First-principles data

With r²SCAN+D4, we obtain for WO3 (tungsten trioxide) (space group P2_1/m) a density of 7.71 g/cm³ and an energy relative to competing phases of 76 meV atom⁻¹. As measured, WO3 (P21/c) has a density of 7.16 g/cm³ (specific gravity).
Calculations on LiU3O8 (space group Amm2) with r²SCAN yield a calculated band-gap energy of 1.31 eV.
With r²SCAN, we obtain for ZrWC (space group P3m1) an enthalpy of formation of -0.42 eV atom⁻¹.
With r²SCAN, we obtain for Li3Cr2O5 (space group C2) an enthalpy of formation of -2.32 eV atom⁻¹.
Calculations on BaCO3 (space group R3m) (+1.5% uniaxial strain along [0001]) with GGA-PBEsol yield a Hill shear modulus of 23.95 GPa, a Young's modulus (Voigt–Reuss–Hill average) of 61.67 GPa, an elastic tensor component C11 of 122.1 GPa, an elastic tensor component C12 of 43.87 GPa and an elastic tensor component C13 of 34.95 GPa.
With r²SCAN+rVV10, we obtain for NaLaGeSe4 (space group Ama2) a density of 4.93 g/cm³, an energy relative to competing phases of -4 meV atom⁻¹ and a cohesive energy E_c of 4.20 eV atom⁻¹.
Calculations on SrCuZn (space group Pnma) with r²SCAN yield an enthalpy of formation of -0.12 eV atom⁻¹.
With TPSS, we obtain for CuBr (copper(I) bromide) (space group P6_3mc) an average electron effective mass of 0.17 mₑ. When CuBr (zincblende, F-43m) is measured, the electron mass is 0.2 m_e.
With r²SCAN, we obtain for Ta3Mn2SiC (space group Fd-3m) (remark: the magnetic order is undecided) a largest site-resolved magnetic moment of 2.18 Bohr magnetons, a magnetisation μ_0M of 0.35 T and an unsigned degree of spin polarisation at E_F of 58 %.
With r²SCAN, we obtain for Hg4In7 (space group P4/mmm) a mean atomic volume of 26.4 Å³/atom.
With MACE-MPA-0 (machine-learned potential), we obtain for WPtNi (space group Imm2) an enthalpy of formation of -0.25 eV atom⁻¹.
With r²SCAN, we obtain for Bi2Si2O7 (space group P-1) a density of 6.52 g/cm³, an energy relative to competing phases of 26 meV atom⁻¹ and a cohesive energy E_c of 5.34 eV atom⁻¹.